Formula, Space group, Functional, Remark, Total magnetic moment per formula unit [μB]
monoclinic As16Be4Ga8HSn4, P2, r²SCAN, -, 0.00
triclinic Br8Cl7Ga8Sb, P1, rev-vdW-DF2, -, 0.00
monoclinic CoNiRu2, Cm, GGA-PBEsol, another spin order may be lower, 1.21
TiV, Pm-3m, GGA-PBEsol, -, 0.00
Gd2Si2O7, C2/m, r²SCAN, other calculations of this phase find no net moment, 14.00
monoclinic AgMn2O4, P2/m, r2SCAN+U, the magnetic order is undecided, 7.0
monoclinic CrNpRb2S4, P2/m, r2SCAN+rVV10, -, 7.00
rhombohedral CaSe2Tl2, R-3m, r2SCAN+rVV10, -, 0.00
tetragonal Fe2S6Te, P4_2/mnm, AM05, another spin order may be lower, 4.85
monoclinic Hf2S3, C2/m, LDA, -, 0.00
rhombohedral KN9O2Zr10, R3m, r²SCAN, -, 0.00
Mo2Te3Se, P21/m, r2SCAN+rVV10, -, 0.00